First-principles data

| crystal | space group | method | result |
|---|---|---|---|
| Lu2BiO2 | I4/mmm | r2SCAN meta-GGA | unscreened Drude plasma energy 4.92 eV; lowest principal unscreened plasma frequency 0.29 eV; position of the lowest plasmon resonance 2.34 eV; transparency bandwidth above the plasmon resonance 0.52 eV; solar-weighted absorptance of an optically thick sample 45 % |
| Sr2Au4Zn3Sn | #115 | r2SCAN meta-GGA | unscreened Drude plasma energy 4.58 eV; lowest principal unscreened plasma frequency 3.41 eV; position of the lowest plasmon resonance 9.74 eV; plasmonic quality factor −ε1/ε2 at 633 nm 0.77; solar-weighted absorptance of an optically thick sample 28 %; VLT (10 nm film) 25 % |
| AcPdPt2Ga2 | #164 | r2SCAN meta-GGA | unscreened Drude plasma energy 4.80 eV; lowest principal unscreened plasma frequency 2.87 eV; position of the lowest plasmon resonance 12.87 eV; plasmonic quality factor −ε1/ε2 at 633 nm 0.29; solar-weighted absorptance of an optically thick sample 36 %; VLT (10 nm film) 28 % |
| Pr5Co2B6 | #166 | r2SCAN meta-GGA | unscreened Drude plasma energy 1.90 eV; lowest principal unscreened plasma frequency 1.03 eV; position of the lowest plasmon resonance 14.75 eV; solar-weighted absorptance of an optically thick sample 46 %; VLT (10 nm film) 15 %; hyperbolic bandwidth 0.00 eV |
| MoRu4Ga3 | #139 | r2SCAN meta-GGA | unscreened Drude plasma energy 3.79 eV; lowest principal unscreened plasma frequency 3.11 eV; position of the lowest plasmon resonance 21.89 eV; solar-weighted absorptance of an optically thick sample 45 %; VLT (10 nm film) 14 %; hyperbolic bandwidth 0.02 eV |
| Sc2Mn3RhSi4 | #115 | r2SCAN meta-GGA | unscreened Drude plasma energy 2.60 eV; position of the lowest plasmon resonance 18.64 eV; solar-weighted absorptance of an optically thick sample 46 %; VLT (10 nm film) 25 %; hyperbolic bandwidth 0.00 eV; mean imaginary dielectric constant ε₂ due to interband transitions at wavelengths of 800 to 2500 nm 37 |
| Sc4AuAl12 | #229 | r2SCAN meta-GGA | unscreened Drude plasma energy 3.31 eV; position of the lowest plasmon resonance 15.30 eV; plasmonic quality factor −ε1/ε2 at 633 nm 0.16; solar-weighted absorptance of an optically thick sample 37 %; VLT (10 nm film) 17 %; mean imaginary dielectric constant ε₂ due to interband transitions at wavelengths of 800 to 2500 nm 43 |
| Y3Ga9Al2 | #71 | r2SCAN meta-GGA | unscreened Drude plasma energy 4.40 eV; lowest principal unscreened plasma frequency 3.65 eV; position of the lowest plasmon resonance 14.31 eV; plasmonic quality factor −ε1/ε2 at 633 nm 0.35; solar-weighted absorptance of an optically thick sample 30 %; VLT (10 nm film) 14 % |
| SrPd2 | P63/mmc | r2SCAN meta-GGA | unscreened Drude plasma energy 2.41 eV; lowest principal unscreened plasma frequency 1.96 eV; position of the lowest plasmon resonance 8.23 eV; solar-weighted absorptance of an optically thick sample 46 %; VLT (10 nm film) 26 %; hyperbolic bandwidth 0.00 eV |
| SrHg2 | #191 | r2SCAN meta-GGA | unscreened Drude plasma energy 4.63 eV; lowest principal unscreened plasma frequency 4.47 eV; plasmonic quality factor −ε1/ε2 at 633 nm 0.68; solar-weighted absorptance of an optically thick sample 36 % |
| Y6InSe3S2 | #12 | r2SCAN meta-GGA | unscreened Drude plasma energy 3.38 eV; lowest principal unscreened plasma frequency 2.50 eV; position of the lowest plasmon resonance 12.24 eV; plasmonic quality factor −ε1/ε2 at 633 nm 0.29; solar-weighted absorptance of an optically thick sample 49 %; VLT (10 nm film) 52 % |
| Sc6InS4 | #63 | r2SCAN meta-GGA | unscreened Drude plasma energy 2.21 eV; lowest principal unscreened plasma frequency 1.59 eV; plasmonic quality factor −ε1/ε2 at 633 nm 0.50; solar-weighted absorptance of an optically thick sample 45 %; VLT (10 nm film) 45 %; mean imaginary dielectric constant ε₂ due to interband transitions at wavelengths of 800 to 2500 nm 33 |